Calculated properties

[r2SCAN+rVV10] As16Te3 (R-3m, rhombohedral): unit cell volume (hexagonal axes) = 1337 Å³, number of atoms in the cell = 57